crystal & symmetry & case & method & harmonic heat capacity at 298 K by PBEsol [J/(mol K)] & experiment \\
\hline
Ba$_2$AuBi & Fm$\bar{3}$m & element: Au & PBEsol, harmonic, at constant volume & 98.8 & - \\
SrIr$_2$Ge$_2$ & I4/mmm & element: Ge & PBEsol, harmonic, at constant volume & 118.0 & - \\
ZrSnTe & P4/nmm & element: Te & PBEsol, harmonic, at constant volume & 72.0 & - \\
NiSi$_4$ & P3m1 & - & PBEsol, harmonic, at constant volume & 105.5 & - \\
CdB2O4 & Ama2 & - & PBEsol, harmonic, at constant volume & 100.1 & - \\
LiSi4C2N3 & Cmc21 & - & PBEsol, harmonic, at constant volume & 141 & - \\
TiMoB$_4$ & Immm & - & PBEsol, harmonic, at constant volume & 92.4 & - \\
KNaAl$_2$Se$_4$ & I422 & element: Na & PBEsol, harmonic, at constant volume & 185.6 & - \\
indium monosulfide (InS) & Pnnm & element: In & PBEsol, harmonic, at constant volume & 46.6 & heat capacity 11.502 cal/(mol K) (298 K) \\
TbCo2Si2 & I4/mmm & - & PBEsol, harmonic, at constant volume & 108.0 & - \\
zirconium monogermanide (ZrGe) & Cmcm & element: Ge & PBEsol, harmonic, at constant volume & 46.8 & - \\
Mo5Re3 & P-4m2 & - & PBEsol, harmonic, at constant volume & 188.8 & - \\
NaAgBi$_2$S$_4$ & C2/m & element: Ag & PBEsol, harmonic, at constant volume & 191.2 & - \\
CsLa$_2$CuTeSe$_3$ & Cmcm & element: Cu & PBEsol, harmonic, at constant volume & 194.4 & - \\
BeZnSn$_2$As$_4$ & I$\bar{4}$ & - & PBEsol, harmonic, at constant volume & 181.6 & - \\
Gd$_2$Cu$_5$Ga$_{12}$ & I4/mmm & - & PBEsol, harmonic, at constant volume & 452 & - \\